According to mBEEF, BaZn2Ge2 in I4/mmm has a conventional cell volume (Z = 2) of 219.9 Å³.
At the DFT (r2SCAN) level, Rh5Ni in P4/mmm shows a conventional cell volume (Z = 1) of 79.23 Å³.
According to MACE-MPA-0 (machine-learned potential), AuCrO2 in P6_3/mmc (remark: not the ground state) has a conventional cell volume (8 atoms) of 101.9 Å³.
At the DFT-PBE level, Pb2GaVO6 in P4/mmm shows a conventional cell volume of 120.7 Å³ and a number of formula units Z of 1.